First-principles data

SnTaAsO6 (P312) was studied in HSE06, where its lowest zone-center optical phonon frequency (negative if imaginary) equals -198.0 cm⁻¹.